DFT results

* V$_{11}$Fe (space group Immm): DFT (r2SCAN) unit cell volume 309.3 Å³, number of formula units Z 2, volume per atom 12.89 Å³
* Sc2Bi (space group P4/nmm): r²SCAN+rVV10 unit cell volume (Z = 2) 145.5 Å³